| Formula | Space group | Case | Theory | Lattice thermal cond. κ<sub>latt</sub> ∥ c (T = 300 K, HSE06, Boltzmann eq.) [W/m-K] |
|---|---|---|---|---|
| tetragonal CaCrO<sub>4</sub> | I4<sub>1</sub>/amd | temperature: 300 | HSE06 | 6.03 |
| InSiS3 | P-31m | temperature: 300, grain: 100 | HSE06+D3 | 2.74 |